* Sn4Sb3Se in Cmmm, no. 65: r²SCAN+rVV10 mean Bader basin volume (Sn) 24.8 Å³, mean Bader basin volume (Sb) 31.4 Å³, mean Bader basin volume (Se) 29.5 Å³
* K3NaNi2O4 in C2/m, temperature: 300: Boltzmann equation in PET-OMat, on a structure that the potential relaxed and DFT didn't mean width of the phonons, as a share of their frequency, at 300 K by the Boltzmann equation in a learned potential 27.38 %
* TlSbO2 in C2/c, no. 15: HSE06 calculated band gap 1.8 eV
* Zr4V3CrAs4 in P4/mmm, no. 123: PBEsol+DMFT at 600 K with a fixed double counting magnetic ions' share of the states at the poorer edge of the gap by DMFT, taken as 0 if there is no gap or a wide band sets it 0.00 %
* ordered AgAlTe0.5Se1.5 in C2, no. 5, Si-on-Al substitution, in the growth limit that most favours this defect: r²SCAN+rVV10 with HSE06 band edges (remark: further charges may be stable) formation energy with Fermi level at valence band top (charge +1) -0.48 eV, formation energy with Fermi level at valence band top (charge 0) 1.46 eV, formation energy with Fermi level at valence band top (charge -1) 3.20 eV
* ScAuAg, (100)-oriented film, thickness ≈ 9 Å: PBEsol lattice constant a 3.512 Å, lattice constant b 8.737 Å, mean distance to the nearest neighbour 2.766 Å, height between the outermost atoms 6.989 Å
* InSbGeTe4 in R3m, no. 160, two-dimensional (2D) nanosheet, 2 layers thick: r²SCAN+rVV10 cleavage energy 0.4 J/m²
* K2Pu2ZrSe6 in C2/m, no. 12: r²SCAN+rVV10 electron effective mass 5.10 electron masses
* Ba2Mn(OH)6 in P2_1/c, no. 14: r²SCAN+U and HSE06 static dielectric constant 14
* CsTl2NpCl6 in P21/c: r²SCAN+U field gradient Vzz (Cs) -7.28 ×10²¹ V/m², field gradient's asymmetry (Cs) 0.39, quadrupole coupling size (Cs) 0.604 MHz, highest NQR line (Cs) 0.127 MHz, field gradient Vzz (Tl) 2.89 ×10²¹ V/m², field gradient's asymmetry (Tl) 0.20
* Pd3WS3Se2 in Cm, no. 8: r²SCAN+D3(BJ)+SOC volume 19 Å³ per atom
* K3PS3 in R3m, no. 160: PBEsol volume 26 Å³ per atom
* Cs3Ag2 in C2/m, spin-orbit: if heavy: isotropic Eliashberg theory in r²SCAN superconducting temperature by isotropic Eliashberg theory in r2SCAN, with any correction for spin-orbit coupling 0.0 K
* CdO (cadmium monoxide) in Fm-3m, no. 225, hole transport: r²SCAN + SOC (remark: The undoped crystal's own electrons and holes change the coefficient by 10 μV/K or more up to 10¹⁹ per cm³ at 300 K, up to 10²⁰ at 600 K and up to 10²¹ at 900 K, and the second set's often at heavier doping and lower temperature too. Those values, of which some even have their sign reversed, hang on the gap, and on giving electrons and holes the same relaxation time. r2SCAN usually makes a gap too narrow. HSE06 gives these bands a gap of 0.88 eV) Seebeck coefficient at 300 K (doping 1e+18 per cm³) -24 μV/K, Seebeck coefficient at 300 K (doping 1e+19 per cm³) 216 μV/K, Seebeck coefficient at 300 K (doping 1e+20 per cm³) 357 μV/K, Seebeck coefficient at 300 K (doping 1e+21 per cm³) 184 μV/K
* K2Gd4Cu4S9 in C2/m, no. 12: r2SCAN largest spin moment within a sphere 6.95 μB
* Sb2OSeS in C2/m, no. 12: r²SCAN+rVV10 electron mass within layers 1.6 m_e, electron density of states mass 0.73 m_e, effective density of conduction states at 300 K 1.6e+19 per cm³, distance to the next conduction band 0.39 eV, hole mass 1.1 m_e, hole mass within layers 1.8 m_e
* Mg2In2Se3Te2 in P-3m1: rev-vdW-DF2 lowest optical phonon at the zone centre (negative if imaginary) 25.72 cm⁻¹
* B-ditantalum pentoxide in C2/c, no. 15, Y-on-Ta substitution, in the growth limit that most favours this defect: r²SCAN with HSE06 band edges (remark: further charges may be stable) formation energy with Fermi level in mid gap 2.11 eV
* MgNiAu2 in P4/mmm, no. 123: r2SCAN absorption of a small sphere in water (400 to 700 nm) 15 μm²/μm³, absorption of a small sphere in water (700 to 1350 nm) 4.4 μm²/μm³
* Cu2MgTiSe4 in I-42m, no. 121: HSE06 + SOC undoped Seebeck coefficient (900 K) -24 μV/K
* Ba2Ni2Si in R-3m, no. 166: r²SCAN+rVV10 nearest neighbours (Ni–Si) 2.38 Å, nearest neighbours (Ba–Ni) 3.03 Å
* CoPSe (cobalt phosphoselenide) in Pbca, no. 61, (0 0 1) slab, 11.1 Å slab: r2SCAN mean distance to the nearest neighbour 2.217 Å, distance between the film's outermost nuclei 9.448 Å, shortest distance between two atoms 2.120 Å
* BaMgIrIn2 in P4/mmm, no. 123: r2SCAN states at Fermi level with spin-orbit coupling 0.47 per eV per atom
* ZnSeO3·H2O in P2_1/c, no. 14: r²SCAN+rVV10 isochoric specific heat at 298 K 0.617 J/(g K)
* Sn(BF4)2 (tin(II) fluoroborate) in C2/m, no. 12: r²SCAN+rVV10 field gradient Vzz (Sn) -5.57 ×10²¹ V/m², field gradient's asymmetry (Sn) 0.38, field gradient Vzz (B) 0.06 ×10²¹ V/m², field gradient's asymmetry (B) 0.33, quadrupole coupling size (B) 0.059 MHz, highest NQR line (B) 0.030 MHz
* Sb8S3 in R-3m: r²SCAN+rVV10 elastic constant (C11) 99.1 GPa, elastic constant (C12) 34.6 GPa, elastic constant (C13) 26.8 GPa, elastic constant (C33) 31.7 GPa, elastic constant (C44) 31.6 GPa, elastic constant (C14) -16.3 GPa
* ordered Mg0.25Cd0.75Se in P-43m, no. 215: r2SCAN volume 28 Å³ per atom
* R-3c LaAlO3(01-12) on Cmce Bi2TeO6(010), fit 2: r²SCAN+rVV10 shortest distance across 2.12 Å
* BaIn2Te2S2 in Cccm: r²SCAN+rVV10 formation energy -1.1 eV per atom
* YbZnPb in P63mc: r2SCAN reflectance (450 nm) 64 %, reflectance (550 nm) 64 %, reflectance (633 nm) 53 %, reflectance (650 nm) 51 %
* CaFe2SnO6 in R3: r²SCAN+U hole mass (in the ab plane) 6.0 m_e, hole mass (along c) 6.8 m_e
* Ba3V(BO3)3 in R-3, no. 148: r²SCAN+U Curie Weiss temperature 5.8 K